Computed values

Within r2SCAN, Sc3C2 (R-3c, rhombohedral) is found to have an elastic constant C11 of 212 GPa, an elastic constant C12 of 98.7 GPa, an elastic constant C13 of 81.5 GPa, an elastic constant C33 of 232 GPa, an elastic constant C44 of 70.2 GPa and an elastic constant C14 of 0.2 GPa.